Calculated properties

Compound; Symmetry; Case; Functional; Remark; Magnetic moment [μ_B/atom]
WMnPd4; P4/mmm, No. 123; -; r2SCAN meta-GGA; not the ground state; 0.78
Cs2Np2Se5; Cmce, No. 64; -; r2SCAN+rVV10; -; 0.67
MnScGaS4; Pnma, No. 62; -; r2SCAN meta-GGA; -; 0.00
CrN; I4/mmm; -1% biaxial strain in the (110) plane; r2SCAN meta-GGA; -; 0.00
Ca2MnIr2; Immm, No. 71; -; r2SCAN meta-GGA; -; 0.08
Gd2Ni2O5; P4/mmm, No. 123; -; r2SCAN+U; -; 0.00
La2Fe2Co15; R-3m, No. 166; -; r2SCAN meta-GGA; -; 1.61
Fe5Co5Al6Si4; P4/m, No. 83; -; r2SCAN meta-GGA; -; 0.01
SrLaEuNbO6; P-1, No. 2; -; r2SCAN meta-GGA; -; 0.00
HfSnO4; P2/c; -; r2SCAN meta-GGA; -; 0.00
Be2AlPN4; Pc, No. 7; -; HSE06 hybrid DFT; -; 0.00
YPaC2; R-3m, No. 166; -; HSE06 hybrid DFT; -; 0.00
Li6Zr6HCl18; P1, No. 1; -; r2SCAN meta-GGA; -; 0.03
Ba2SrIr; Immm, No. 71; -; r2SCAN meta-GGA; -; 0.00
CdZn2S3; Cc, No. 9; -; r2SCAN+rVV10; -; 0.00
Sr11Os4O24; C2/c, No. 15; -; r2SCAN meta-GGA; -; 0.00
Ni12Pt3Zn; P4/mmm, No. 123; -; r2SCAN meta-GGA; -; 0.60
KFeO3; Pm-3m, No. 221; fixed KOsO3 cell; rev-vdW-DF2; -; 0.87
NH4V(NH3)O(PO4); P21; -; r2SCAN+U+rVV10; -; 0.06
ScFe2Ge2; I4/mmm, No. 139; -; r2SCAN meta-GGA; -; 1.05
Ca2Mn2Si2C; C2/m, No. 12; -; r2SCAN meta-GGA; -; 0.00
Ni4GeB; C2/c; -; r2SCAN meta-GGA; -; 0.00
FeNiAl5; Amm2, No. 38; -; r2SCAN meta-GGA; -; 0.00
GeS2 (germanium disulfide); Cmcm, No. 63; -; r2SCAN meta-GGA; -; 0.00